{"compound": "YNb2Al4", "space_group": "I4/mmm", "system": "(101) surface, ending in 2 Al over Nb", "method": "r2SCAN", "specific surface energy [J/m2]": 1.9}
{"compound": "C1 Sc3", "space_group": "R-3m, #166", "system": "(10-11) slab, terminated by half a plane of Sc over Sc and C", "method": "r2SCAN", "specific surface energy [J/m2]": 1.4}
{"compound": "Al2 C2 Nb3", "space_group": "I4/mmm, #139", "system": "(114) slab", "method": "r2SCAN", "specific surface energy [J/m2]": 1.8}
{"compound": "Se4 Te1 Zn5", "space_group": "R3m, #160", "system": "(11-20) slab, terminated by Se4 Te1 Zn5 over Se4 Te1 Zn5", "method": "r2SCAN", "specific surface energy [J/m2]": 0.4}
{"compound": "scandium(III) telluride", "space_group": "R-3c, #167", "system": "(0001) slab, 9.9 Å thick film", "method": "LDA", "remark": "doubtful: it includes the strain energy of another functional's geometry", "specific surface energy [J/m2]": 0.1}
{"compound": "Be1 Sb2 Si1", "space_group": "I-42d, #122", "system": "(110) slab, terminated by Sb over BeSi", "method": "r2SCAN+rVV10", "specific surface energy [J/m2]": 1.0}
{"compound": "Cu1 Ni2 Si1", "space_group": "Fm-3m, #225", "system": "(331) slab, spin-restricted", "method": "r2SCAN", "specific surface energy [J/m2]": 1.9}
{"compound": "Cd1 Hg1 Te2", "space_group": "R3m, #160", "system": "(01-15) slab", "method": "r2SCAN+rVV10", "remark": "may be polar", "specific surface energy [J/m2]": 0.4}
{"compound": "Al4 La1 Y1", "space_group": "F-43m, #216", "system": "(211) slab", "method": "r2SCAN", "specific surface energy [J/m2]": 1.3}
{"compound": "Ca3 Ga3 Ge1 Pd2", "space_group": "P-62m, #189", "system": "(10-10) slab, 12.6 Å thick film", "method": "HSE12", "remark": "doubtful: it includes the strain energy of another functional's geometry", "specific surface energy [J/m2]": 0.9}
{"compound": "Al7 Cu24 Sn1", "space_group": "Pm-3m, #221", "system": "(111) slab", "method": "r2SCAN", "specific surface energy [J/m2]": 1.4}
{"compound": "Nb1 Ru3 Sb3 Sn1", "space_group": "R3, #146", "system": "(11-20) slab", "method": "r2SCAN+rVV10", "specific surface energy [J/m2]": 1.0}